La2Rh2In [Cmce, #64] by SevenNet-l3i5 (machine-learned potential) (remark: doubtful: it relaxed to a cell whose proportions differ from the given one's by over 8%) -> Debye temperature from elastic constants 151.7 K